Simulation summary

cubic Ca3Rh4In4 (I-43m) by r²SCAN => wavelength at the reflectance minimum 550 nm, reflectance R(λ_dip) 44 %
cubic HfIrPdAl (F-43m) by r²SCAN => wavelength at the reflectance minimum 490 nm, reflectance R(λ_dip) 32 %